First-principles data

compound & space group & method & unit cell volume [Å³] & number of atoms in the cell \\
\hline
orthorhombic W2MoSi6 & C222, #21 & PBEsol & 239.9 & 18 \\